DFT results

formula	symmetry	theory	result	experiment
Gd2Cu2O2SeS	P4mm	r2SCAN meta-GGA	energy above the convex hull 22 meV per atom; cohesive energy 5.55 eV per atom; density ρ 7.54 g/cm³	-
Mg4ZrN4	P-1	r2SCAN meta-GGA	energy above the convex hull 115 meV per atom; cohesive energy 4.63 eV per atom; density ρ 3.53 g/cm³	-
RbPuSeS	R3m	r2SCAN+rVV10	energy above the convex hull 31 meV per atom; cohesive energy 4.43 eV per atom; density ρ 6.05 g/cm³; formation enthalpy with spin-orbit coupling -1.837 eV per atom	-
Cs4CaPu3O12	Im-3m	r2SCAN meta-GGA	energy above the convex hull 43 meV per atom; cohesive energy 5.01 eV per atom; density ρ 7.38 g/cm³; formation enthalpy with spin-orbit coupling -2.646 eV per atom	-
L-LiTa3O8	-	r2SCAN meta-GGA	energy above the convex hull 0.0 meV per atom; cohesive energy 7.06 eV per atom; density ρ 8.20 g/cm³; formation enthalpy with spin-orbit coupling -3.037 eV per atom	-
KNa3In9	Cmce	r2SCAN meta-GGA	energy above the convex hull 0.0 meV per atom; cohesive energy 2.25 eV per atom; density ρ 5.21 g/cm³	-
AgAsSe2	R-3	r2SCAN+rVV10	energy above the convex hull 0.0 meV per atom; cohesive energy 3.05 eV per atom; density ρ 5.92 g/cm³	-
hauerite (MnS2)	Pa-3	r2SCAN meta-GGA	energy above the convex hull 64 meV per atom; cohesive energy 3.76 eV per atom; density ρ 3.56 g/cm³	density 3.463 g/cm³ (cubic)
CsTl2PuBr6	P21/c	r2SCAN+U	energy above the convex hull 28 meV per atom; density ρ 5.18 g/cm³	-
Na2ZnGeBr6	R3	r2SCAN+rVV10	energy above the convex hull 43 meV per atom; cohesive energy 2.84 eV per atom; density ρ 3.74 g/cm³	-
Na2LiGaF6	P2_1/c	r2SCAN meta-GGA	energy above the convex hull 0.0 meV per atom; cohesive energy 4.24 eV per atom; density ρ 3.63 g/cm³	-
InGeF5	C2/m	r2SCAN+rVV10	energy above the convex hull 158 meV per atom; cohesive energy 4.01 eV per atom; density ρ 4.43 g/cm³	-
Fr2MnH5	I4mm	r2SCAN meta-GGA	energy above the convex hull 11 meV per atom; density ρ 4.36 g/cm³; formation enthalpy with spin-orbit coupling -0.171 eV per atom	-
Tl3Ce2YS6	C2/m	r2SCAN+rVV10	energy above the convex hull 3 meV per atom; cohesive energy 4.91 eV per atom; density ρ 5.95 g/cm³; formation enthalpy with spin-orbit coupling -1.653 eV per atom	-
Y3GaTe6	Cmc21	r2SCAN+rVV10	energy above the convex hull 48 meV per atom; cohesive energy 4.42 eV per atom; density ρ 5.70 g/cm³; formation enthalpy with spin-orbit coupling -1.302 eV per atom	-
AgCuInF6	C2/c	r2SCAN+U	energy above the convex hull 47 meV per atom; density ρ 5.07 g/cm³	-
K3Y2NpTe6	C2/m	r2SCAN+rVV10	energy above the convex hull 0.0 meV per atom; cohesive energy 4.20 eV per atom; density ρ 5.05 g/cm³; formation enthalpy with spin-orbit coupling -1.547 eV per atom	-
BaBe2(BO3)2	C2/c	r2SCAN meta-GGA	energy above the convex hull 0.0 meV per atom; cohesive energy 6.51 eV per atom; density ρ 3.90 g/cm³	-
C24H16Cl4Hg2N6	P-1	r2SCAN+rVV10	energy above the convex hull 281 meV per atom; cohesive energy 5.01 eV per atom; density ρ 2.57 g/cm³; formation enthalpy with spin-orbit coupling -0.046 eV per atom	-
C14H28CoN2O12	P-1	r2SCAN+U+rVV10	energy above the convex hull 94 meV per atom; density ρ 1.65 g/cm³	-
CaLaON	Pbcm	r2SCAN meta-GGA	energy above the convex hull 106 meV per atom; cohesive energy 5.68 eV per atom; density ρ 4.60 g/cm³	-
PuMoO6	P2_1/c	r2SCAN+U	energy above the convex hull 16 meV per atom; density ρ 5.32 g/cm³	-
K5PaSe5	C2/m	r2SCAN+rVV10	energy above the convex hull 45 meV per atom; cohesive energy 3.75 eV per atom; density ρ 3.59 g/cm³; formation enthalpy with spin-orbit coupling -1.486 eV per atom	-
Rb2KAg3As2	R-3m	r2SCAN+rVV10	energy above the convex hull 28 meV per atom; cohesive energy 2.67 eV per atom; density ρ 4.94 g/cm³	-